DFT results

Within r2SCAN, cubic ScEr$_3$ (space group Pm$\bar{3}$m, #221) is found to have a volume of the unit cell (Z = 1) of 116.5 Å³ and a volume per atom of 29.13 Å³.